First-principles data

Task: estimate the DFT-HSE06 result for RbMnZrSe3 [Cmcm].
Answer: calculated gap of one spin 1.63 eV

Task: estimate the DFT-HSE06 result for MnPu2H6 [Fm-3m].
Answer: calculated gap of one spin 3.28 eV

Task: estimate the DFT-HSE06 result for AlRhCrTi [F-43m].
Answer: calculated gap of one spin 1.54 eV

Task: estimate the DFT-HSE06 result for MnAg3Se4 [I-42m].
Answer: calculated gap of one spin 3.10 eV

Q: What does DFT-HSE06 give for Sc6VO12 [R-3]?
A: The calculated gap of one spin is 3.34 eV.

Task: estimate the DFT-HSE06 result for TiCu3F8 [C222].
Answer: calculated gap of one spin 2.70 eV

Task: estimate the DFT-HSE06 result for CrCs2As2 [Ibam].
Answer: calculated gap of one spin 2.48 eV

Q: What does DFT-HSE06 give for Ga2MnCu3Se6 [Fdd2]?
A: The calculated gap of one spin is 2.09 eV.